Computed values

CrTiSi3C5 in P3m1, +0.5% biaxial strain in the (0001) plane by DFT (LDA) => largest spin moment on one atom 1.788 μB, energy relative to the unstrained cell 0.732 meV/atom, mean in-plane stress, positive in tension 2.237 GPa
Na(110)/Ba3GeO(010) by r2SCAN+rVV10 (remark: this method failed a lab check: work of separation) => work of separation 0.567 J/m²
Mn2GaC in P63/mmc, double counting: fixed, bands: pbesol, kelvin: 600 by PBEsol+DMFT at 600 K with a fixed double counting => magnetic ions' share of the states at the poorer edge of the gap by DMFT, taken as 0 if there is no gap or a wide band sets it 0.00 %
Nb2Mo3Al in R-3m by DFT-r2SCAN => density of states within about 0.2 eV of the Fermi level 0.444 states/eV per atom, Drude plasma energy (in the basal plane) 4.460 eV, resistivity times mean free path, ρλ (mean over directions) 14.33 10⁻¹⁶ Ω m², resistivity times mean free path, ρλ (in the basal plane) 13.30 10⁻¹⁶ Ω m², resistivity times mean free path, ρλ (along c) 16.98 10⁻¹⁶ Ω m²
YCo3 in Cmcm by DFT-r2SCAN => plasma frequency 2.56 eV, rms Fermi velocity 2.46 ×10⁵ m/s, resistivity times mean free path 22.9 ×10⁻¹⁶ Ω m², lowest plasma frequency 2.13 eV, highest plasma frequency 2.85 eV, resistivity times mean free path along best axis 19.8 ×10⁻¹⁶ Ω m²
ZrSi2 in Cmcm by r2SCANh => bulk modulus 134 GPa
Sc2FeGe2 in Pbam by DFT-r2SCAN => bulk modulus 100 GPa
P63mc GaN(11-20) on Cmc21 Ge2ON2(110) by r2SCAN+rVV10 with HSE06 band edges => valence offset (film less substrate) 1.10 eV, conduction offset (film less substrate) -0.163 eV
TlBa2Cu2AmO7 in Pmm2 by r2SCAN+U => states at the Fermi level per eV per atom of its element (Tl 6s) 0.001, states at the Fermi level per eV per atom of its element (Tl 6p) 0.00, states at the Fermi level per eV per atom of its element (Ba 5d) 0.001, states at the Fermi level per eV per atom of its element (Cu 3d) 0.070, states at the Fermi level per eV per atom of its element (Am 6d) 0.004, states at the Fermi level per eV per atom of its element (Am 5f) 1.00
Ca3V2O7 in Cmc21 by r2SCAN+U => density 4.00 g/cm³
Ba3Al2Si2 in Immm by DFT-r2SCAN => rms displacement along one axis at 0 K (Ba) 0.042 Å, rms displacement along one axis at 0 K (Al) 0.057 Å, rms displacement along one axis at 0 K (Si) 0.059 Å
InAs(110) covered by GaSb(110), lattice match 2 by r2SCAN+rVV10 with HSE06 band edges (remark: this method missed its lab check) => valence offset (film less substrate) 0.60 eV, conduction offset (film less substrate) 0.92 eV; vs experiment: the interface of GaSb with InAs: valence band offset 0.51 eV (in size, InAs grown on GaSb), conduction band offset 0.92 eV (in size)
Na2KPS4 in I-42m by DFT-r2SCAN => computed band gap 2.98 eV
Rh3CuGa4 in C2/m, Ir at the Rh position (12-fold site), 1-in-12 replacement by DFT-r2SCAN => density of states within about 0.4 eV of the Fermi level 0.288 states/eV per atom
Ag2ZrSiO5 in Pnma by HSEsol => volume 12.4 Å³ per atom
Ba2SrWO6 in P21/c by DFT-r2SCAN => electron mass (along b) 0.71 m_e, electron mass (at 11° from a) 0.80 m_e, electron mass (at 11° from the normal to the ab plane) 1.5 m_e
Ba2Pd6ZnSn in C2/m by DFT-r2SCAN => formation energy -0.58 eV per atom
Y4IrTe2S in P2/m by r2SCAN+rVV10 => permittivity at 633 nm (ε1) 7.8, permittivity at 633 nm (ε2) 4.0
LaRhNiGa2 in P4/nmm, (100)-oriented surface, d_slab = 4.3 Å by DFT-HSE06 => computed band gap 0.00 eV
ZrO2 in P42/nmc, Co on Zr's site, in the growth that favours it most by r2SCAN with HSE06 band edges (remark: further charges may be stable) => formation energy with Fermi level at valence band top (charge 0) 2.59 eV, formation energy with Fermi level at valence band top (charge -1) 4.18 eV, formation energy with Fermi level at valence band top (charge -2) 6.68 eV
Au4Sn in I-42m by PET-OMat-S (machine-learned potential) => volume 22.6 Å³ per atom
MnH10C8O12 in P-1 by r2SCAN+U+rVV10 => elastic constant (C24) 15.5 GPa, elastic constant (C25) -5.6 GPa, elastic constant (C26) -27.0 GPa, elastic constant (C34) 16.3 GPa, elastic constant (C35) 7.5 GPa, elastic constant (C36) -0.3 GPa
Ca2Ir3Al9 in Cmcm by DFT-r2SCAN => field gradient Vzz (Ca) -0.59 ×10²¹ V/m², field gradient's asymmetry (Ca) 0.68, quadrupole coupling size (Ca) 0.581 MHz, highest NQR line (Ca) 0.119 MHz
Mg3BN3 in P63/mmc by DFT-r2SCAN => static dielectric constant 8.7